{"compound": "MgRuSi", "space_group": "I4mm, no. 107", "system": "Mössbauer hyperfine parameters of 99Ru", "method": "r2SCAN", "Ru IS vs. Ru metal [mm/s]": -0.39, "Ru quadrupole coupling constant [mm/s]": -0.15, "electric field gradient Vzz at Ru [×10²¹ V/m²]": -1.88, "EFG asymmetry parameter η at the Ru site": 0.00}